Computed values

Within r2SCAN + spin-orbit coupling, RbAuTe2 (No. 127) is found to have a valence-band spin-splitting energy of 0.00 meV, an α (VB spin splitting) of 0.00 eV Å, a spin splitting of the conduction band of 0.00 meV and a conduction-band spin-splitting coefficient α of 0.00 eV Å.

Within r2SCAN + spin-orbit coupling, LiTl2InCl6 (Fm-3m) is found to have a valence-band spin-splitting energy of 0.00 meV, an α (VB spin splitting) of 0.00 eV Å, a spin splitting of the conduction band of 0.00 meV and a conduction-band spin-splitting coefficient α of 0.00 eV Å.

Within r2SCAN + spin-orbit coupling, CsHgAsO4 (No. 11) is found to have a valence-band spin-splitting energy of 0.00 meV, an α (VB spin splitting) of 0.00 eV Å, a spin splitting of the conduction band of 0.00 meV and a conduction-band spin-splitting coefficient α of 0.00 eV Å.

Within r2SCAN + spin-orbit coupling, KFeInH6 (No. 149) is found to have a valence-band spin-splitting energy of 82 meV and a spin splitting of the conduction band of 11 meV.

C6H18N4O7S2 (No. 2) was studied in r2SCAN + spin-orbit coupling, where its valence-band spin-splitting energy equals 0.00 meV, its α (VB spin splitting) equals 0.00 eV Å, its spin splitting of the conduction band equals 0.00 meV and its conduction-band spin-splitting coefficient α equals 0.00 eV Å.

BaCdPH (No. 166) was studied in r2SCAN + spin-orbit coupling, where its valence-band spin-splitting energy equals 0.00 meV, its α (VB spin splitting) equals 0.00 eV Å, its spin splitting of the conduction band equals 0.00 meV and its conduction-band spin-splitting coefficient α equals 0.00 eV Å.

BaLu2Te4 (No. 62) was studied in r2SCAN + spin-orbit coupling, where its valence-band spin-splitting energy equals 0.00 meV, its α (VB spin splitting) equals 0.00 eV Å, its spin splitting of the conduction band equals 0.00 meV and its conduction-band spin-splitting coefficient α equals 0.00 eV Å.

Within r2SCAN + spin-orbit coupling, RbTl2ScF6 (P21/c) is found to have a valence-band spin-splitting energy of 0.00 meV, an α (VB spin splitting) of 0.00 eV Å, a spin splitting of the conduction band of 0.00 meV and a conduction-band spin-splitting coefficient α of 0.00 eV Å.

Within r2SCAN + spin-orbit coupling, CdAl2Br6Cl2 (No. 147) is found to have a valence-band spin-splitting energy of 0.00 meV, an α (VB spin splitting) of 0.00 eV Å, a spin splitting of the conduction band of 0.00 meV and a conduction-band spin-splitting coefficient α of 0.00 eV Å.

NaLa4AuO8 (No. 65) was studied in r2SCAN + spin-orbit coupling, where its valence-band spin-splitting energy equals 0.00 meV, its α (VB spin splitting) equals 0.00 eV Å, its spin splitting of the conduction band equals 0.00 meV and its conduction-band spin-splitting coefficient α equals 0.00 eV Å.

Within r2SCAN + spin-orbit coupling, calcium fluorovanadate (No. 176) is found to have a valence-band spin-splitting energy of 0.00 meV, an α (VB spin splitting) of 0.00 eV Å, a spin splitting of the conduction band of 0.00 meV and a conduction-band spin-splitting coefficient α of 0.00 eV Å.

Fr2KLuI6 (No. 225) was studied in r2SCAN + spin-orbit coupling, where its valence-band spin-splitting energy equals 0.00 meV, its α (VB spin splitting) equals 0.00 eV Å, its spin splitting of the conduction band equals 0.00 meV and its conduction-band spin-splitting coefficient α equals 0.00 eV Å.

Within r2SCAN + spin-orbit coupling, Rb5PSe4F2 (Amm2) is found to have a valence-band spin-splitting energy of 0.00 meV and a spin splitting of the conduction band of 0.00 meV.

NaCuH3 (No. 2) was studied in r2SCAN + spin-orbit coupling, where its valence-band spin-splitting energy equals 0.00 meV, its α (VB spin splitting) equals 0.00 eV Å, its spin splitting of the conduction band equals 0.00 meV and its conduction-band spin-splitting coefficient α equals 0.00 eV Å.

Within r2SCAN + spin-orbit coupling, AcZnGeI (No. 166) is found to have a valence-band spin-splitting energy of 0.00 meV, an α (VB spin splitting) of 0.00 eV Å, a spin splitting of the conduction band of 0.00 meV and a conduction-band spin-splitting coefficient α of 0.00 eV Å.

Within r2SCAN + spin-orbit coupling, C18H20Cl6N2O2Pt (No. 2) is found to have a valence-band spin-splitting energy of 0.00 meV, an α (VB spin splitting) of 0.00 eV Å, a spin splitting of the conduction band of 0.00 meV and a conduction-band spin-splitting coefficient α of 0.00 eV Å.

Within r2SCAN + spin-orbit coupling, AcZnSnH (No. 156) is found to have a valence-band spin-splitting energy of 5 meV, an α (VB spin splitting) of 0.27 eV Å, a spin splitting of the conduction band of 7 meV and a conduction-band spin-splitting coefficient α of 0.43 eV Å.

Within r2SCAN + spin-orbit coupling, IrAsP (P21/c) is found to have a valence-band spin-splitting energy of 0.00 meV, an α (VB spin splitting) of 0.00 eV Å, a spin splitting of the conduction band of 0.00 meV and a conduction-band spin-splitting coefficient α of 0.00 eV Å.

Within r2SCAN + spin-orbit coupling, Sr4ZrTi3O12 (No. 123) is found to have a valence-band spin-splitting energy of 0.00 meV, an α (VB spin splitting) of 0.00 eV Å, a spin splitting of the conduction band of 0.00 meV and a conduction-band spin-splitting coefficient α of 0.00 eV Å.

CeAg2TeO6 (R-3) was studied in r2SCAN + spin-orbit coupling, where its valence-band spin-splitting energy equals 0.00 meV, its α (VB spin splitting) equals 0.00 eV Å, its spin splitting of the conduction band equals 0.00 meV and its conduction-band spin-splitting coefficient α equals 0.00 eV Å.

cubic perovskite CsHgF3 (Pm-3m) was studied in r2SCAN + spin-orbit coupling, where its valence-band spin-splitting energy equals 0.00 meV, its α (VB spin splitting) equals 0.00 eV Å, its spin splitting of the conduction band equals 0.00 meV and its conduction-band spin-splitting coefficient α equals 0.00 eV Å.

Ba3Ca2Si2N6 (C2/c) was studied in r2SCAN + spin-orbit coupling, where its valence-band spin-splitting energy equals 0.00 meV, its α (VB spin splitting) equals 0.00 eV Å, its spin splitting of the conduction band equals 0.00 meV and its conduction-band spin-splitting coefficient α equals 0.00 eV Å.

Within r2SCAN + spin-orbit coupling, C9H16BNS (No. 9) is found to have a valence-band spin-splitting energy of 0.00 meV and a spin splitting of the conduction band of 0.00 meV.

Within r2SCAN + spin-orbit coupling, Na2GaAlSe4 (No. 82) is found to have a valence-band spin-splitting energy of 8 meV, an α (VB spin splitting) of 0.14 eV Å and a spin splitting of the conduction band of 0.00 meV.

LaAlTe2 (No. 6) was studied in r2SCAN + spin-orbit coupling, where its valence-band spin-splitting energy equals 130 meV and its spin splitting of the conduction band equals 10 meV.

Within r2SCAN + spin-orbit coupling, C21H14N2O2 (P-1) is found to have a valence-band spin-splitting energy of 0.00 meV, an α (VB spin splitting) of 0.00 eV Å, a spin splitting of the conduction band of 0.00 meV and a conduction-band spin-splitting coefficient α of 0.00 eV Å.

Within r2SCAN + spin-orbit coupling, C16H13Cl2FN2OS (No. 2) is found to have a valence-band spin-splitting energy of 0.00 meV, an α (VB spin splitting) of 0.00 eV Å, a spin splitting of the conduction band of 0.00 meV and a conduction-band spin-splitting coefficient α of 0.00 eV Å.

Within r2SCAN + spin-orbit coupling, CdTi(PO4)2 (No. 12) is found to have a valence-band spin-splitting energy of 0.00 meV, an α (VB spin splitting) of 0.00 eV Å, a spin splitting of the conduction band of 0.00 meV and a conduction-band spin-splitting coefficient α of 0.00 eV Å.

Within r2SCAN + spin-orbit coupling, CsSb2F11 (No. 14) is found to have a valence-band spin-splitting energy of 0.00 meV, an α (VB spin splitting) of 0.00 eV Å, a spin splitting of the conduction band of 0.00 meV and a conduction-band spin-splitting coefficient α of 0.00 eV Å.

Ga4SnO8 (C2/m) was studied in r2SCAN + spin-orbit coupling, where its valence-band spin-splitting energy equals 0.00 meV, its α (VB spin splitting) equals 0.00 eV Å, its spin splitting of the conduction band equals 0.00 meV and its conduction-band spin-splitting coefficient α equals 0.00 eV Å.

Within r2SCAN + spin-orbit coupling, Al2TeS4 (I4/m) is found to have a valence-band spin-splitting energy of 0.00 meV, an α (VB spin splitting) of 0.00 eV Å, a spin splitting of the conduction band of 0.00 meV and a conduction-band spin-splitting coefficient α of 0.00 eV Å.

Within r2SCAN + spin-orbit coupling, BiAlO3 (No. 167) is found to have a valence-band spin-splitting energy of 0.00 meV, an α (VB spin splitting) of 0.00 eV Å, a spin splitting of the conduction band of 0.00 meV and a conduction-band spin-splitting coefficient α of 0.00 eV Å.